Simulation summary

Task: estimate the r2SCAN result for TaNb4V in P4/mmm, No. 123.
Answer: calculated band gap 0.00 eV

Q: What does GW (G₀W₀@r²SCAN) give for cubic Cs2AgSbCl6?
A: The calculated band gap is 2.70 eV.

Task: estimate the HSE06 result for half-Heusler ZrCoBi.
Answer: calculated band gap 1.31 eV

Task: estimate the HSE06 result for NaTlMnBr6 in P312, No. 149.
Answer: calculated band gap 1.13 eV

Q: What does HSE06 give for Sc4ZrN4 in I4/m?
A: The calculated band gap is 0.00 eV.

Q: What does r2SCAN give for Pd5CuGa6 in Cmmm, No. 65?
A: The calculated band gap is 0.00 eV.

Q: What does HSE06 give for a (100) film of ScGeTe (about 10 Å thick (on the ordered crystal's own axes), with Se for the outermost Te)?
A: The calculated band gap is 0.00 eV.

Q: What does HSE06 give for a (101)-oriented surface of Nb4VRu in P4/mmm, No. 123 (9.0 Å thick film)?
A: The calculated band gap is 0.00 eV.

Task: estimate the HSEsol+SOC result for CaLaSe2 in P4/mmm, No. 123 (+1.5% (001) biaxial strain, out-of-plane dimension fixed).
Answer: calculated band gap 0.00 eV

Task: estimate the HSE06 result for Dy2CF2 in P-3m1, No. 164 (remark: 4f levels left out).
Answer: calculated band gap 1.88 eV

Task: estimate the r2SCAN result for Co2NiB2 in Pnnm, No. 58.
Answer: calculated band gap 0.00 eV

Task: estimate the HSE06 result for Mg2AsI6F in P-1, No. 2.
Answer: calculated band gap 3.21 eV